Simulation summary

Hf5CuSb2 (I4/mcm)
functional: r²SCAN
density ρ: 12.22 g/cm³
atomization energy per atom: 5.55 eV/atom
total DOS at the Fermi energy: 0.77 per eV per atom